DFT results

Calculations on HfMo2Fe9 [No. 166] with r2SCAN yield a NN Fe–Fe separation of 2.38 Å, a d_NN(Mo–Fe) of 2.74 Å and a d_NN(Hf–Fe) of 2.79 Å.
With r²SCAN, for the best-conducting or the mean polarisation, we obtain for ZrTa3N6 [P21/m] (remark: above a zero of ε1 at 0.88 eV that is too damped to count) a lowest plasmon energy for the most conductive or the average polarisation of 16.14 eV.
Calculations on C16H10ClCuN5O [P-1] with r²SCAN+rVV10 yield a magnitude of the O quadrupole coupling constant of 7.40 MHz, a maximum oxygen nuclear quadrupole resonance (NQR) frequency of 2.10 MHz, an EFG V_zz (Cl) of 34.2 ×10²¹ V/m², an electric field gradient asymmetry η at the chlorine nucleus of 0.10, a magnitude of the Cl quadrupole coupling constant of 67.6 MHz and a maximum chlorine nuclear quadrupole resonance (NQR) frequency of 33.9 MHz.
With r2SCAN, we obtain for cubic Dy2O3 a F_vib including zero-point energy at 50 K of 57 meV/atom, a F_vib including zero-point energy at 100 K of 55 meV/atom, a F_vib including zero-point energy at 200 K of 44 meV/atom, a F_vib including zero-point energy at 298 K of 25 meV/atom, a F_vib including zero-point energy at 600 K of -71 meV/atom and a F_vib including zero-point energy at 1000 K of -255 meV/atom.
With r²SCAN+rVV10, we obtain for PbSnPoSe [No. 160] a m_e* in the ab plane of 0.15 m₀ and a conduction-band effective mass along c of 0.11 m₀.
Calculations on VPd4Au3 [No. 69] (biaxially strained by -3% in the (001) plane) with r2SCAN (remark: doubtful: the cells may be in different spin or electronic states, so their differences needn't come from the stated change) yield a density of states N(E) averaged over approximately E_F ± 0.4 eV of 0.715 states/eV per atom, a largest on-site spin moment of 1.933 μB, a total energy per atom referenced to zero strain of 10.49 meV/atom and a ⟨σ_∥⟩ (tension positive) of -4.677 GPa.
With the Bethe-Salpeter equation (on r²SCAN's bands), we obtain for CsScO(CO3) [No. 189] a BSE-calculated electron–hole binding energy of the lowest-lying spin-singlet exciton of 1.174 eV, a splitting between the lowest singlet and the lowest bright exciton of 0.000 meV, a splitting between the lowest singlet and the first non-dark singlet of 0.000 meV, a total oscillator strength per unit volume of the lowest-energy bright exciton of 0.14 per nm³, a lowest bright exciton oscillator strength for optimally polarised light of 0.2 per nm³ and an exciton singlet–triplet splitting of 145.1 meV.
With r2SCAN, we obtain for TaV2Co5 [No. 139] a theoretical bandgap of 0.00 eV.